Calculations on Cu2KP2Th (space group No. 164) with DFT-r2SCAN yield an ε2^inter(3 eV) of 10 and an ε2^inter(5 eV) of 6.0.
Calculations on Ba3In4Rh2 (space group No. 12) with DFT-r2SCAN yield an ε2^inter(3 eV) of 7.8 and an ε2^inter(5 eV) of 5.1.
Calculations on Cd4KSb3 (space group No. 166) with r²SCAN+rVV10 yield an ε2^inter(3 eV) of 18 and an ε2^inter(5 eV) of 6.4.
Calculations on CaGeSrZn (space group No. 216) with DFT-r2SCAN yield an ε2^inter(3 eV) of 8.7 and an ε2^inter(5 eV) of 4.0.
Calculations on CaLaCu2 (space group Fm-3m) with DFT-r2SCAN yield an ε2^inter(0.5 eV) of 57, an ε2^inter(0.75 eV) of 54, an ε2^inter(1 eV) of 24, an ε2^inter(1.25 eV) of 13, an ε2^inter(1.5 eV) of 9.1 and an ε2^inter(2 eV) of 7.6.
Calculations on ordered IrGe0.5Si0.5 (space group No. 11) with DFT-r2SCAN yield an ε2^inter(0.5 eV) of 25, an ε2^inter(0.75 eV) of 13, an ε2^inter(1 eV) of 11, an ε2^inter(1.25 eV) of 9.2, an ε2^inter(1.5 eV) of 9.3 and an ε2^inter(2 eV) of 9.5.
Calculations on BaPdZn3 (space group No. 63) with DFT-r2SCAN yield an ε2^inter(3 eV) of 8.7 and an ε2^inter(5 eV) of 4.7.
Calculations on Au3Ga4La2Pd (space group No. 115) with DFT-r2SCAN yield an ε2^inter(3 eV) of 7.5 and an ε2^inter(5 eV) of 7.5.
Calculations on TbS (space group Fm-3m) with DFT-r2SCAN yield an ε2^inter(0.5 eV) of 4.4, an ε2^inter(0.75 eV) of 1.9, an ε2^inter(1 eV) of 1.2, an ε2^inter(1.25 eV) of 1.2, an ε2^inter(1.5 eV) of 1.1 and an ε2^inter(2 eV) of 0.97.
Calculations on Sr2Ga3Al4Si (space group P-4m2) with DFT-r2SCAN yield an ε2^inter(3 eV) of 20 and an ε2^inter(5 eV) of 4.9.
With DFT-r2SCAN, we obtain for AgGa2Y2 (space group No. 12) an ε2^inter(0.5 eV) of 58, an ε2^inter(0.75 eV) of 46, an ε2^inter(1 eV) of 38, an ε2^inter(1.25 eV) of 28, an ε2^inter(1.5 eV) of 21 and an ε2^inter(2 eV) of 12.
With DFT-r2SCAN, we obtain for AgAuSr2 (space group No. 11) an ε2^inter(3 eV) of 5.7 and an ε2^inter(5 eV) of 3.6.